{"compound": "BaHf(BO3)2", "space_group": "R-3c", "method": "DFT-r2SCAN", "high-frequency dielectric constant ε∞ (r2SCAN)": 3.20}
{"compound": "iron diboride", "space_group": "Pnma, orthorhombic", "method": "DFT-r2SCAN", "high-frequency dielectric constant ε∞ (r2SCAN)": 30.37}
{"compound": "NaCuSe", "space_group": "P4/nmm, tetragonal", "method": "DFT-r2SCAN", "high-frequency dielectric constant ε∞ (r2SCAN)": 7.17}
{"compound": "MgZnTeSe", "space_group": "R3m", "method": "DFT-r2SCAN", "high-frequency dielectric constant ε∞ (r2SCAN)": 5.83}
{"compound": "YNbO3", "space_group": "Pca21", "method": "DFT-r2SCAN", "high-frequency dielectric constant ε∞ (r2SCAN)": 6.94}
{"compound": "PbGeS2", "space_group": "Pmc21", "method": "DFT-r2SCAN", "high-frequency dielectric constant ε∞ (r2SCAN)": 11.56}
{"compound": "LaBiO2I2", "space_group": "P4mm, tetragonal", "method": "DFT-r2SCAN", "high-frequency dielectric constant ε∞ (r2SCAN)": 5.85}
{"compound": "LiAcMo6Se6S2", "space_group": "P1", "method": "DFT-r2SCAN", "high-frequency dielectric constant ε∞ (r2SCAN)": 12.10}
{"compound": "Sr3CaNb4Si2O14", "space_group": "P21", "method": "DFT-r2SCAN", "high-frequency dielectric constant ε∞ (r2SCAN)": 5.59}
{"compound": "LiZn3GaS5", "space_group": "P1, triclinic", "method": "DFT-r2SCAN", "high-frequency dielectric constant ε∞ (r2SCAN)": 5.09}
{"compound": "AgCdBS3", "space_group": "Cc", "method": "DFT-r2SCAN", "high-frequency dielectric constant ε∞ (r2SCAN)": 6.54}
{"compound": "Zr4O7(O2)", "space_group": "P1, triclinic", "method": "DFT-r2SCAN", "high-frequency dielectric constant ε∞ (r2SCAN)": 4.96}